r²SCAN gives Cs3HS2O8 (C2/m) a conventional cell volume (28 atoms) of 507.4 Å³.